- rhombohedral Hg3PbTe5Zn (space group R3m): LDA unit-cell volume (hexagonal axes) 1031 Å³, number of atoms in the cell 30
- Ba2Eu2Bi2O (space group I4/mmm): r²SCAN+rVV10 unit-cell volume 455.4 Å³, number of formula units Z 2, volume per atom 32.53 Å³